Simulation summary

hexagonal MoWSe₄ (space group P-6m2), Se monovacancy, Wyckoff site 2g, x = 0, y = 0, z = 0.37 / r2SCAN+rVV10 with HSE06 band edges / zero phonon line (hole capture at charge -1): 0.93 eV / relaxation energy (hole capture at charge -1): 0.07 eV / emission peak if radiative (hole capture at charge -1): 0.85 eV / emission width at 300 K (hole capture at charge -1): 0.15 eV
chalcopyrite SnZnP₂, interstitial P / r2SCAN with HSE06 band edges / zero phonon line (electron capture at charge +1): 1.01 eV / relaxation energy (electron capture at charge +1): 0.97 eV
rhombohedral Ca₃N₂ (space group R-3c), Si-on-N substitution / r2SCAN with HSE06 band edges / zero phonon line (hole capture at charge -1): 1.19 eV / relaxation energy (hole capture at charge -1): 0.38 eV / mean phonon energy (hole capture at charge -1): 45 meV / emission peak if radiative (hole capture at charge -1): 0.81 eV
orthorhombic Al₂Ga₃P₃S₃ (space group Pmm2), N-on-S substitution, 2h position, fractional coordinates 0.5, 0.34, 0.73 / r2SCAN with HSE06 band edges (remark: further charges may be stable) / zero phonon line (electron capture at charge 0): 1.88 eV / relaxation energy (electron capture at charge 0): 0.66 eV / mean phonon energy (electron capture at charge 0): 40 meV / lower bound on the Huang Rhys factor (electron capture at charge 0): 16.6 / classical barrier to nonradiative capture (electron capture at charge 0): 0.57 eV / emission peak if radiative (electron capture at charge 0): 1.22 eV
alpha-quartz SiO2 (space group P3221), Ga on Si's site / HSE06 (remark: further charges may be stable) / zero phonon line (electron capture at charge 0): 6.38 eV / relaxation energy (electron capture at charge 0): 1.55 eV / mean phonon energy (electron capture at charge 0): 83 meV / lower bound on the Huang Rhys factor (electron capture at charge 0): 18.8 / classical barrier to nonradiative capture (electron capture at charge 0): 3.77 eV / emission peak if radiative (electron capture at charge 0): 4.83 eV
pyrite-type GeN₂, N monovacancy / r2SCAN with HSE06 band edges / zero phonon line (hole capture at charge -2): 2.93 eV / relaxation energy (hole capture at charge -2): 0.45 eV / mean phonon energy (hole capture at charge -2): 67 meV / lower bound on the Huang Rhys factor (hole capture at charge -2): 6.6 / classical barrier to nonradiative capture (hole capture at charge -2): 3.45 eV / emission peak if radiative (hole capture at charge -2): 2.48 eV
chalcopyrite ZnSiAs₂, As antisite on the Zn site / r2SCAN with HSE06 band edges / zero phonon line (hole capture at charge 0): 1.12 eV / relaxation energy (hole capture at charge 0): 0.53 eV / mean phonon energy (hole capture at charge 0): 18 meV / lower bound on the Huang Rhys factor (hole capture at charge 0): 29.9 / classical barrier to nonradiative capture (hole capture at charge 0): 0.16 eV / emission peak if radiative (hole capture at charge 0): 0.58 eV
rutile (TiO₂), interstitial Ti / HSE06 (remark: further charges may be stable) / zero phonon line (hole capture at charge +3): 2.95 eV / relaxation energy (hole capture at charge +3): 0.76 eV / mean phonon energy (hole capture at charge +3): 79 meV / lower bound on the Huang Rhys factor (hole capture at charge +3): 9.6 / classical barrier to nonradiative capture (hole capture at charge +3): 1.59 eV / emission peak if radiative (hole capture at charge +3): 2.19 eV
K2NiF4-type Ca₂GeO₄, Ni-on-Ge substitution / r2SCAN with HSE06 band edges (remark: further charges may be stable) / zero phonon line (hole capture at charge -2): 2.63 eV / relaxation energy (hole capture at charge -2): 1.10 eV / mean phonon energy (hole capture at charge -2): 73 meV / lower bound on the Huang Rhys factor (hole capture at charge -2): 15.2 / classical barrier to nonradiative capture (hole capture at charge -2): 0.52 eV / emission peak if radiative (hole capture at charge -2): 1.52 eV
monoclinic Sb₃O₄F (space group P2₁/c), F monovacancy / r2SCAN with HSE06 band edges / zero phonon line (hole capture at charge 0): 2.65 eV / relaxation energy (hole capture at charge 0): 1.37 eV / mean phonon energy (hole capture at charge 0): 40 meV / classical barrier to nonradiative capture (hole capture at charge 0): 0.30 eV / emission peak if radiative (hole capture at charge 0): 1.28 eV / emission width at 300 K (hole capture at charge 0): 0.69 eV
haidingerite (CaHAsO₄·H₂O), Si-on-As substitution / r2SCAN+rVV10 with HSE06 band edges (remark: further charges may be stable) / zero phonon line (electron capture at charge 0): 4.72 eV / relaxation energy (electron capture at charge 0): 1.36 eV / mean phonon energy (electron capture at charge 0): 87 meV / lower bound on the Huang Rhys factor (electron capture at charge 0): 15.7 / classical barrier to nonradiative capture (electron capture at charge 0): 2.09 eV / emission peak if radiative (electron capture at charge 0): 3.37 eV
wurtz-kesterite SnCdAg₂S₄, Sn antisite on the Cd site / r2SCAN+rVV10 with HSE06 band edges (remark: further charges may be stable) / zero phonon line (hole capture at charge +1): 0.80 eV / relaxation energy (hole capture at charge +1): 0.56 eV / mean phonon energy (hole capture at charge +1): 28 meV / lower bound on the Huang Rhys factor (hole capture at charge +1): 19.8 / classical barrier to nonradiative capture (hole capture at charge +1): 0.03 eV
Ge4Se9 (space group Pca21), I on Se's site, site 4a at 0.15 0.3 0.09 / r2SCAN+rVV10 with HSE06 band edges / zero phonon line (hole capture at charge 0): 1.18 eV / relaxation energy (hole capture at charge 0): 0.61 eV / mean phonon energy (hole capture at charge 0): 14 meV / lower bound on the Huang Rhys factor (hole capture at charge 0): 43.0 / classical barrier to nonradiative capture (hole capture at charge 0): 0.13 eV / emission peak if radiative (hole capture at charge 0): 0.57 eV
Sr2Ge2Se5 (space group P21/c), Se vacancy, site 4e at 0.1 0.09 0.94 / r2SCAN+rVV10 with HSE06 band edges (remark: further charges may be stable) / zero phonon line (hole capture at charge -2): 1.64 eV / relaxation energy (hole capture at charge -2): 0.40 eV / mean phonon energy (hole capture at charge -2): 16 meV / lower bound on the Huang Rhys factor (hole capture at charge -2): 24.2 / classical barrier to nonradiative capture (hole capture at charge -2): 0.97 eV / emission peak if radiative (hole capture at charge -2): 1.24 eV
tetragonal TiSrO₃, N-on-O substitution, Wyck. 4a, frac. coords. 0 0 0.25 / r2SCAN with HSE06 band edges (remark: By its imaginary polar vibration the perfect crystal would distort at 0 K, and these numbers are for the undistorted form) / zero phonon line (electron capture at charge 0): 1.99 eV / relaxation energy (electron capture at charge 0): 1.05 eV / mean phonon energy (electron capture at charge 0): 62 meV / lower bound on the Huang Rhys factor (electron capture at charge 0): 17.0 / classical barrier to nonradiative capture (electron capture at charge 0): 0.21 eV / emission peak if radiative (electron capture at charge 0): 0.94 eV
trigonal ScAgS₂ (space group P-3m1), S monovacancy / r2SCAN with HSE06 band edges (remark: further charges may be stable) / zero phonon line (hole capture at charge +1): 1.03 eV / relaxation energy (hole capture at charge +1): 0.62 eV / mean phonon energy (hole capture at charge +1): 17 meV / lower bound on the Huang Rhys factor (hole capture at charge +1): 36.9 / classical barrier to nonradiative capture (hole capture at charge +1): 0.07 eV
orthorhombic ZrO₂ (space group Pca2₁), As-on-Zr substitution / r2SCAN with HSE06 band edges / zero phonon line (hole capture at charge 0): 2.86 eV / relaxation energy (hole capture at charge 0): 1.69 eV / mean phonon energy (hole capture at charge 0): 42 meV / lower bound on the Huang Rhys factor (hole capture at charge 0): 40.1 / classical barrier to nonradiative capture (hole capture at charge 0): 0.20 eV / emission peak if radiative (hole capture at charge 0): 1.17 eV
tetragonal Sr₃GeO₅ (space group P4/ncc), Li-on-Sr substitution, Wyckoff site 8f, x = 0.06, y = 0.94, z = 0.25 / r2SCAN with HSE06 band edges (remark: further charges may be stable) / zero phonon line (electron capture at charge 0): 3.31 eV / relaxation energy (electron capture at charge 0): 1.11 eV / mean phonon energy (electron capture at charge 0): 38 meV / lower bound on the Huang Rhys factor (electron capture at charge 0): 29.0 / classical barrier to nonradiative capture (electron capture at charge 0): 1.08 eV / emission peak if radiative (electron capture at charge 0): 2.19 eV
triclinic Cu₃Ag₃P₂S₈ (space group P1), As-on-S substitution, Wyck. 1a, frac. coords. 0.86 0.82 0.28 / r2SCAN with HSE06 band edges (remark: further charges may be stable) / zero phonon line (electron capture at charge 0): 1.26 eV / relaxation energy (electron capture at charge 0): 0.13 eV / mean phonon energy (electron capture at charge 0): 37 meV / lower bound on the Huang Rhys factor (electron capture at charge 0): 3.6 / classical barrier to nonradiative capture (electron capture at charge 0): 2.45 eV / emission peak if radiative (electron capture at charge 0): 1.13 eV
chalcopyrite Ga₂SbAs, O-on-As substitution / r2SCAN+rVV10 with HSE06 band edges / zero phonon line (electron capture at charge +1): 0.60 eV / relaxation energy (electron capture at charge +1): 0.06 eV / emission peak if radiative (electron capture at charge +1): 0.54 eV / emission width at 300 K (electron capture at charge +1): 0.13 eV
orthorhombic NbAgRb₂S₄ (space group Fddd), Sr-on-Ag substitution / r2SCAN+rVV10 with HSE06 band edges (remark: further charges may be stable) / zero phonon line (hole capture at charge 0): 2.26 eV / relaxation energy (hole capture at charge 0): 0.45 eV / mean phonon energy (hole capture at charge 0): 32 meV / lower bound on the Huang Rhys factor (hole capture at charge 0): 13.8 / classical barrier to nonradiative capture (hole capture at charge 0): 1.84 eV / emission peak if radiative (hole capture at charge 0): 1.81 eV
orthorhombic InMg₂PN₄ (space group Pmn2₁), Mg antisite on the In site / r2SCAN with HSE06 band edges (remark: further charges may be stable) / zero phonon line (electron capture at charge 0): 2.49 eV / relaxation energy (electron capture at charge 0): 0.55 eV / mean phonon energy (electron capture at charge 0): 78 meV / lower bound on the Huang Rhys factor (electron capture at charge 0): 7.1 / classical barrier to nonradiative capture (electron capture at charge 0): 1.72 eV / emission peak if radiative (electron capture at charge 0): 1.94 eV
rhombohedral Sr₆CaHfB₆O₁₈ (space group R-3), O monovacancy, Wyckoff site 18f, x = 0.01, y = 0.26, z = 0.19 / r2SCAN with HSE06 band edges / zero phonon line (hole capture at charge 0): 3.58 eV / relaxation energy (hole capture at charge 0): 1.49 eV / mean phonon energy (hole capture at charge 0): 88 meV / lower bound on the Huang Rhys factor (hole capture at charge 0): 17.0 / classical barrier to nonradiative capture (hole capture at charge 0): 0.74 eV / emission peak if radiative (hole capture at charge 0): 2.10 eV
TeSe2 (space group R-3m), Sb on Te's site / r2SCAN+rVV10 with HSE06 band edges (remark: further charges may be stable) / zero phonon line (hole capture at charge -1): 0.25 eV / relaxation energy (hole capture at charge -1): 0.16 eV / mean phonon energy (hole capture at charge -1): 15 meV / lower bound on the Huang Rhys factor (hole capture at charge -1): 10.4 / classical barrier to nonradiative capture (hole capture at charge -1): 0.01 eV
spinel Y2MgS4 (space group Fd-3m), S vacancy / r2SCAN with HSE06 band edges (remark: further charges may be stable) / zero phonon line (hole capture at charge +1): 2.20 eV / relaxation energy (hole capture at charge +1): 0.88 eV / mean phonon energy (hole capture at charge +1): 26 meV / lower bound on the Huang Rhys factor (hole capture at charge +1): 34.1 / classical barrier to nonradiative capture (hole capture at charge +1): 0.50 eV / emission peak if radiative (hole capture at charge +1): 1.32 eV
monoclinic Sr₂TiO₉P₂ (space group Cc), Al-on-Ti substitution / r2SCAN with HSE06 band edges (remark: further charges may be stable) / zero phonon line (electron capture at charge 0): 2.97 eV / relaxation energy (electron capture at charge 0): 1.70 eV / mean phonon energy (electron capture at charge 0): 64 meV / lower bound on the Huang Rhys factor (electron capture at charge 0): 26.5 / emission peak if radiative (electron capture at charge 0): 1.27 eV
cubic Mg₆GeO₈ (space group Fm-3m), O monovacancy, Wyck. 24e, frac. coords [0.23, 0, 0] / r2SCAN with HSE06 band edges (remark: further charges may be stable) / zero phonon line (electron capture at charge +2): 3.33 eV / relaxation energy (electron capture at charge +2): 1.38 eV / mean phonon energy (electron capture at charge +2): 60 meV / lower bound on the Huang Rhys factor (electron capture at charge +2): 22.8 / classical barrier to nonradiative capture (electron capture at charge +2): 0.69 eV / emission peak if radiative (electron capture at charge +2): 1.95 eV
YAG (Y3Al5O12) (space group Ia-3d), W on Y's site / DD-RSH-CAM / zero phonon line (electron capture at charge +2): 4.45 eV / relaxation energy (electron capture at charge +2): 1.40 eV / mean phonon energy (electron capture at charge +2): 74 meV / lower bound on the Huang Rhys factor (electron capture at charge +2): 18.9 / classical barrier to nonradiative capture (electron capture at charge +2): 1.66 eV / emission peak if radiative (electron capture at charge +2): 3.05 eV
orthorhombic Si₂CN₄ (space group Aea2), Ga-on-C substitution / r2SCAN with HSE06 band edges (remark: further charges may be stable) / zero phonon line (electron capture at charge 0): 3.62 eV / relaxation energy (electron capture at charge 0): 0.74 eV / mean phonon energy (electron capture at charge 0): 82 meV / lower bound on the Huang Rhys factor (electron capture at charge 0): 9.1 / classical barrier to nonradiative capture (electron capture at charge 0): 2.78 eV / emission peak if radiative (electron capture at charge 0): 2.88 eV
orthorhombic GaInS₃ (space group Cmc2₁), S monovacancy, Wyck. 4a, frac. coords. 0 0.06 0.71 / r2SCAN+rVV10 with HSE06 band edges (remark: further charges may be stable) / zero phonon line (electron capture at charge +1): 1.53 eV / relaxation energy (electron capture at charge +1): 1.05 eV / mean phonon energy (electron capture at charge +1): 15 meV / lower bound on the Huang Rhys factor (electron capture at charge +1): 68.2 / classical barrier to nonradiative capture (electron capture at charge +1): 0.06 eV
monoclinic SnBiBS₄ (space group P2₁), Bi antisite on the Sn site / r2SCAN+rVV10 with HSE06 band edges (remark: further charges may be stable) / zero phonon line (hole capture at charge -1): 1.44 eV / relaxation energy (hole capture at charge -1): 0.87 eV / mean phonon energy (hole capture at charge -1): 14 meV / lower bound on the Huang Rhys factor (hole capture at charge -1): 62.1 / classical barrier to nonradiative capture (hole capture at charge -1): 0.10 eV / emission peak if radiative (hole capture at charge -1): 0.58 eV
orthorhombic ZnDy₂S₄ (space group Pnma), S monovacancy, 8d site (0.17, 0.52, 0.25) / r2SCAN with HSE06 band edges (remark: further charges may be stable) / zero phonon line (hole capture at charge 0): 1.86 eV / relaxation energy (hole capture at charge 0): 1.09 eV / mean phonon energy (hole capture at charge 0): 20 meV / lower bound on the Huang Rhys factor (hole capture at charge 0): 55.3 / classical barrier to nonradiative capture (hole capture at charge 0): 0.13 eV / emission peak if radiative (hole capture at charge 0): 0.77 eV